Simulation summary

GaCuPdLa (space group R3m) was studied in vdW-DF-cx, where its computed energy band gap equals 0.00 eV.
Within hybrid DFT (HSE06), SnPuNa₂Cl₈ (space group P2/m) is found to have a computed energy band gap of 0.17 eV.
Within hybrid DFT (HSE06), ordered BeTe₀.₇₅Se₀.₂₅ (space group I4̄2m) is found to have a computed energy band gap of 2.74 eV.
Ga₄BP₄Sb (space group R3m) was studied in hybrid DFT (HSE06), where its computed energy band gap equals 0.00 eV.
Li3Ca2Sc3 (space group Amm2) was studied in HSE12s, where its computed energy band gap equals 0.00 eV.
scheelite strontium tungsten oxide was studied in AM05, where its computed energy band gap equals 4.48 eV.
RbCsAsH (space group Cm) was studied in hybrid DFT (HSE06), where its computed energy band gap equals 1.68 eV.
Within DFT (PBEsol), Ga₂IrO₆ (space group Pnnm) (-2% uniaxial deformation along [100]) is found to have a computed energy band gap of 0.00 eV.